Task: estimate the r²SCAN result for Y₄CoSn (space group C2/c).
Answer: density of states at the Fermi level 0.62 per eV per atom

Q: What does r²SCAN give for Ba₃SrPt₂O₉ (space group P3̄m1)?
A: The density of states at the Fermi level is 0.53 per eV per atom.

Q: What does r²SCAN give for TmAgSn (space group P-62m)?
A: The density of states at the Fermi level is 0.13 per eV per atom.

Q: What does r²SCAN give for SrY₂Sn₉ (space group P4/mmm)?
A: The density of states at the Fermi level is 0.53 per eV per atom.

Q: What does r²SCAN give for HfPt₇Ge₂ (space group I4/mmm)?
A: The density of states at the Fermi level is 0.25 per eV per atom.

Q: What does r²SCAN give for NdCuAl (space group P-62m)?
A: The density of states at the Fermi level is 0.63 per eV per atom.

Q: What does r²SCAN give for HfReSi (space group P6̄2m)?
A: The density of states at the Fermi level is 0.22 per eV per atom.

Task: estimate the r²SCAN result for Ta10Ge7 (space group P-31m).
Answer: density of states at the Fermi level 0.46 per eV per atom